Cu2SnSSe2 (space group Cmc21) was studied in hybrid DFT (HSE06), where its unit-cell volume (Z = 4) equals 540.1 Å³. Within r2SCAN+rVV10, Sc10Sb3Te3 (space group P-62m, #189) is found to have a cell volume V (Z = 1) of 361.6 Å³ and a volume per atom of 22.60 Å³. Hf3ZnO (space group Cmcm) was studied in DFT (r2SCAN), where its cell volume V equals 322.0 Å³, its number of atoms in the cell equals 20 and its volume per atom equals 16.10 Å³. Sr4Ni3F14 (space group P-62m, #189) was studied in PBE+U, where its unit cell volume (Z = 1) equals 291.1 Å³.